Calculated properties

With PBE, we obtain for BaAuGe3 [I4mm] a density of 7.86 g/cm³, an energy above competing phases of -29 meV/atom, a cohesive energy of 3.69 eV/atom and a states at Fermi level of 0.25 per eV per atom.
Calculations on hexagonal Hf₂ZnN [P6₃/mmc, No. 194] with r2SCAN yield a density of 11.67 g/cm³, an energy above competing phases of 96 meV/atom, a cohesive energy of 5.79 eV/atom and a states at Fermi level of 0.37 per eV per atom.
Calculations on BaIr2B2 [I4/mmm] with r2SCAN yield a density of 10.16 g/cm³, an energy above competing phases of -46 meV/atom, a cohesive energy of 6.34 eV/atom and a states at Fermi level of 0.23 per eV per atom.
Calculations on SrBiO2I [Cmcm] with r2SCAN yield a density of 6.48 g/cm³ and a cohesive energy of 4.22 eV/atom.
Calculations on Zr(HPO4)2 [I41cd] with r2SCAN yield a density of 2.71 g/cm³, an energy above competing phases of 2 meV/atom and a cohesive energy of 5.51 eV/atom. Experimentally, Zr(HPO4)2 (α) has a density of 2.62 g/cm³.
With r2SCAN, we obtain for monoclinic Y₂RuSi₂ [C2/m, No. 12] a density of 5.63 g/cm³, an energy above competing phases of -6 meV/atom, a cohesive energy of 5.70 eV/atom and a states at Fermi level of 0.51 per eV per atom.
With PBE, we obtain for orthorhombic RbB₃O₅ (rubidium triborate) [Fdd2, No. 43] a density of 2.56 g/cm³, an energy above competing phases of 36 meV/atom and a cohesive energy of 6.28 eV/atom.
With r2SCAN, we obtain for cubic CrN (chromium(III) nitride) [F4̄3m, No. 216] a density of 5.18 g/cm³, an energy above competing phases of 194 meV/atom, a cohesive energy of 4.81 eV/atom and a states at Fermi level of 0.31 per eV per atom. In the lab, CrN (B1, Fm-3m) shows a density of 6.1 g/cm³ (X-ray density). In the lab, CrN (rock-salt, Fm-3m) shows a cohesive energy of 5.15 eV per atom.
With r2SCAN, we obtain for hexagonal CaCu₄Ga [P6̄m2, No. 187] a density of 6.58 g/cm³, an energy above competing phases of -1 meV/atom, a cohesive energy of 3.63 eV/atom and a states at Fermi level of 0.34 per eV per atom.
Calculations on orthorhombic Rb₅TlO₄ [Pmmn, No. 59] with r2SCAN yield a density of 4.69 g/cm³, an energy above competing phases of 32 meV/atom and a cohesive energy of 2.89 eV/atom.
With r2SCAN, we obtain for cubic Ba₂PdTiO₆ [Fm3̄m, No. 225] a density of 6.80 g/cm³, an energy above competing phases of 43 meV/atom and a cohesive energy of 5.47 eV/atom.
Calculations on monoclinic MgReN₃ [Cc, No. 9] with r2SCAN yield a density of 4.66 g/cm³ and a cohesive energy of 5.07 eV/atom.
With r²SCAN+rVV10, we obtain for LuScN2 [P4/mmm] a density of 8.39 g/cm³ and a cohesive energy of 6.77 eV/atom.
Calculations on Na3Ag4Te4 [P4mm] with r²SCAN+rVV10 yield a density of 5.77 g/cm³, an energy above competing phases of 36 meV/atom, a cohesive energy of 2.87 eV/atom and a states at Fermi level of 0.45 per eV per atom.
Calculations on tetragonal Na₄OCl₂ [I4/mmm, No. 139] with r²SCAN+rVV10 yield a density of 2.24 g/cm³ and a cohesive energy of 3.02 eV/atom.
With PBEsol, we obtain for trigonal CaCd₂As₂ [P3̄m1, No. 164] a density of 5.846 g/cm³, a mean distance to the nearest neighbour of 2.762 Å, a lattice constant a of 4.380 Å, a lattice constant c of 7.091 Å and a mean distance from the Ca site to its 6 nearest neighbours of 3.026 Å. Experimentally, it has a density of 5.74 g/cm³ (CaAl2Si2 type, X-ray density, X-ray diffraction) and a = 4.391, c = 7.184 Å (CaAl2Si2 type, X-ray diffraction).